Computed values

- PtPd₃S₄ [P4₂/m, tetragonal]: RPBE ΔE_O (RPBE) 1.38 eV, ΔE(*O) − ΔE(*OH) (GGA-RPBE) 0.91 eV